Crystal; Space group; Theory; Real part ε1 of the complex permittivity for 633 nm light; Imaginary part of the dielectric constant at a wavelength of 633 nm
YMg2Pd9; P4/mmm; r²SCAN; 1.8; 18